TlOsBr6 [C2/c] / r2SCAN+rVV10 / shear modulus 5.4 GPa / Young's modulus 14.4 GPa / Poisson ratio 0.33 / density 5.97 g/cm³ / hydrostatic bulk modulus 13.9 GPa / universal anisotropy index 3.8
VAl [P4/mmm] / r2SCAN / volume 14.8 Å³/atom